DFT results

Compound	Space group	Theory	rms Fermi velocity √⟨v_F²⟩ [×10⁶ m/s]	Logarithmic average phonon frequency ω_log [meV]	Allen–Dynes root-mean-square phonon frequency ω_2 [meV]	Electron-phonon coupling constant λ times mean square phonon energy [meV²]	λ-weighted median phonon energy [meV]	Maximum phonon energy [meV]
Nb5P4Pd4	I4/m	r2SCAN	0.31	18	22	220	17	50
CuGe2Zr	P4/nmm	r2SCAN	0.58	19	21	190	20	32